tetragonal strontium fluoride iodide (SrIF) (No. 129); r2SCAN+rVV10; energy above the hull (EAH): 0.0 meV per atom; atomisation energy per atom: 4.60 eV/atom; calculated density: 4.90 g cm⁻³; E_form (SOC): -3.165 eV/atom